We ran DFT-r2SCAN on MnCoSn<sub>2</sub> [P6/mmm, #191] (120° magnetic order) and found that its highest spin moment of any atom is 3.311 μB.
When BaVCl<sub>6</sub> [R-3, #148] (magnetic ordering: UUD) is calculated with BLYP, the highest spin moment of any atom is 0.901 μB and the relative energy (FM start = 0) is 5.423 meV per V atom.
When stannum indium sulfide [R3m, #160] is calculated with HSEsol, the optical permittivity ε<sub>opt</sub> is 6.31, the wavenumber of the lowest optical phonon at the Γ point is 45 cm-1 and the maximum zone-center phonon frequency with LO-TO splitting is 366 cm-1.
We ran DFT-r2SCAN on a (011)-oriented TiFe<sub>6</sub>Al<sub>6</sub> surface [Immm, #71] (terminated by a half layer of Fe over 2 Al) and found that its direction-averaged surface stress (tensile positive) is 1.4 N/m.